crystal	space group	theory	remark	result
trigonal PtAu2Sb6	No. 162	r²SCAN+rVV10	-	energy above hull (E_hull) 112 meV per atom; energy of cohesion 3.49 eV atom⁻¹; DOS at the Fermi level 0.39 per eV per atom; Sommerfeld parameter γ from the bare DOS at E_F 8.28 mJ/(mol K²); calculated density 9.58 g/cm^3; formation energy with SOC -0.102 eV atom⁻¹
CoB amorphous alloy (atomic ratio Co:B = 90:10)	-	DFT-r2SCAN	a learned potential made the glass; some cells are partly ordered	S_vib(300 K) 3.34 k_B per atom; zero-point energy per atom 41.8 meV per atom